{"formula": "Mo₂Rh₃Zn", "sg": "P4/mmm", "xc": "r2SCAN meta-GGA", "shear modulus [GPa]": 125, "Young's modulus [GPa]": 321, "Poisson ratio": 0.29, "density [g/cm³]": 11.1, "hydrostatic bulk modulus [GPa]": 249, "universal anisotropy index": 0.52}
{"formula": "La₂SiO₄Te", "sg": "Pbcm", "xc": "r2SCAN meta-GGA", "shear modulus [GPa]": 47.9, "Young's modulus [GPa]": 125, "Poisson ratio": 0.31, "density [g/cm³]": 6.12, "hydrostatic bulk modulus [GPa]": 108, "universal anisotropy index": 0.16}
{"formula": "Sr₂NbO₄", "sg": "I4/mmm", "xc": "r2SCAN meta-GGA", "shear modulus [GPa]": 69, "Young's modulus [GPa]": 178}
{"formula": "Cu₅MgO₈", "sg": "F-43m", "xc": "r2SCAN meta-GGA", "shear modulus [GPa]": 65.8, "Young's modulus [GPa]": 176, "Poisson ratio": 0.34, "density [g/cm³]": 5.55, "hydrostatic bulk modulus [GPa]": 180, "universal anisotropy index": 0.25}
{"formula": "TcCo₅Ga₂", "sg": "I4/mmm", "xc": "r2SCAN meta-GGA", "shear modulus [GPa]": 73, "Young's modulus [GPa]": 195}
{"formula": "YOs4Si2", "sg": "P42/mnm", "xc": "r2SCAN meta-GGA", "shear modulus [GPa]": 109, "Young's modulus [GPa]": 287}
{"formula": "YMnGa6", "sg": "P4/mmm", "xc": "r2SCAN meta-GGA", "shear modulus [GPa]": 47.5, "Young's modulus [GPa]": 119, "Poisson ratio": 0.25, "density [g/cm³]": 6.46, "hydrostatic bulk modulus [GPa]": 80.0, "universal anisotropy index": 0.02}
{"formula": "ferroelectric perovskite CdTiO₃", "sg": "Pna2₁", "xc": "r2SCAN meta-GGA", "shear modulus [GPa]": 80.6, "Young's modulus [GPa]": 209, "Poisson ratio": 0.29, "density [g/cm³]": 6.27, "hydrostatic bulk modulus [GPa]": 166, "universal anisotropy index": 0.16, "experimental value": "CdTiO3 (perovskite, Pnma): shear modulus 98 GPa (isotropic aggregate value), density 6.32 g/cm³, bulk modulus 212 GPa (isotropic aggregate)"}